| Compound | Space group | Theory | Result |
|---|---|---|---|
| Ba12SrCa6 | R-3 | DFT-r2SCAN | Bader partial charge averaged over Ba sites 0.36 e; Bader partial charge averaged over Ca sites -0.63 e |
| As1 P3 S2 Sc6 | #12 | DFT-r2SCAN | Bader partial charge averaged over Sc sites 1.69 e; Bader partial charge averaged over As sites -1.70 e; Bader partial charge averaged over P sites -1.83 e; Bader partial charge averaged over S sites -1.49 e |
| Ca1 Rb2 S4 Th1 | #10 | r2SCAN+rVV10 | Bader partial charge averaged over Rb sites 0.80 e; Bader partial charge averaged over Ca sites 1.53 e; Bader partial charge averaged over Th sites 2.37 e; Bader partial charge averaged over S sites -1.37 e |
| Bi1 P3 S2 Y6 | #12 | DFT-r2SCAN | Bader partial charge averaged over Y sites 1.80 e; Bader partial charge averaged over Bi sites -1.65 e; Bader partial charge averaged over P sites -2.01 e; Bader partial charge averaged over S sites -1.57 e |